First-principles data

tetragonal In$_2$TaTi [P4/mmm, #123] / DFT-r2SCAN / unit-cell volume (Z = 1): 76.41 Å³
orthorhombic ordered Zr$_{0.5}$Ti$_{0.5}$Se$_2$ [Pmmn, #59] / PBEsol+U+D3(BJ)-ATM (remark: doubtful: it relaxed to a cell whose proportions differ from the given one's by over 8%) / unit-cell volume: 277.2 Å³ / number of atoms in the cell: 12
Ge2Sb2SeTe4 [Cm] / MACE-MPA-0 (machine-learned potential) / unit-cell volume (Z = 2): 565.3 Å³
W3SnS6Se2 [Pm] / PBE+D3(BJ) / unit-cell volume (Z = 1): 232.6 Å³ / volume per atom: 19.39 Å³
monoclinic Rb$_2$SScSe$_3$Y [Pm, #6] / DFT (LDA) / unit-cell volume (8 atoms): 211.2 Å³
monoclinic ordered In$_{0.8}$Ga$_{0.2}$P [P2$_1$, #4] / DFT-r2SCAN / unit-cell volume: 490.8 Å³ / number of atoms in the cell: 20
trigonal Cs$_2$O$_3$S [P-3m1, #164] / PET-OMAD-S (machine-learned potential) / unit-cell volume: 275.6 Å³ / number of formula units Z: 2
beta-zirconium monosilicide / DFT-PBEsol / unit-cell volume: 138.2 Å³ / number of formula units Z: 4
CdI2-type hafnium(IV) selenide / DFT (LDA) / unit-cell volume (3 atoms): 70.08 Å³
cubic PSc$_4$Se$_3$ [Pm-3m, #221] / TM / unit-cell volume (Z = 1): 156.9 Å³
orthorhombic CdH$_5$KNa$_2$ [Immm, #71] / AM05 / unit-cell volume: 266.3 Å³ / number of formula units Z: 2
rhombohedral ClCu$_2$HIrLa$_4$Si$_3$ [R3m, #160] / DFT-PBEsol / unit-cell volume (hexagonal axes): 721.4 Å³ / number of formula units Z: 3
tetragonal CsLi$_2$S$_4$Ta [I-42m, #121] / Hartree-Fock / unit-cell volume: 472.4 Å³ / number of formula units Z: 2
tetragonal B$_4$CrNb$_4$Os [P4/m, #83] / DFT-r2SCAN / unit-cell volume: 116.4 Å³ / number of atoms in the cell: 10
chalcopyrite zinc tin diphosphide / DFT-HSE06 / unit-cell volume: 364.7 Å³ / number of formula units Z: 4
hexagonal AgYZn [P-6m2, #187] / DFT-PBEsol / unit-cell volume: 60.90 Å³ / number of atoms in the cell: 3 / volume per atom: 20.30 Å³
rhombohedral silver gallium disulfide [R3m, #160] / PW91 / unit-cell volume (hexagonal axes, 12 atoms): 235.3 Å³
rhombohedral O$_6$PbSnZr$_2$ [R3m, #160] / DFT-PBEsol / unit-cell volume (hexagonal axes): 435.7 Å³ / number of formula units Z: 3
trigonal AgH$_6$RbSi [P312, #149] / rMS-RPBEl / unit-cell volume: 134.9 Å³ / number of formula units Z: 1 / volume per atom: 14.99 Å³
Ti3MoN2 [Imm2] / PET-OMAD-S (machine-learned potential) / unit-cell volume (12 atoms): 144.9 Å³ / volume per atom: 12.08 Å³
monoclinic MoS$_5$Zr [Pm, #6] / DFT-PBE / unit-cell volume: 170.6 Å³ / number of formula units Z: 1
orthorhombic Al$_3$Ni$_5$ [Cmmm, #65] / DFT-r2SCAN / unit-cell volume: 181.4 Å³ / number of atoms in the cell: 16
monoclinic HgKSe [C2/m, #12] / DFT-r2SCAN / unit-cell volume: 372.6 Å³ / number of formula units Z: 4 / volume per atom: 31.05 Å³
YTaAg2Cu8 [R3m] / DFT-PBE / unit-cell volume (hexagonal axes): 523.0 Å³ / number of formula units Z: 3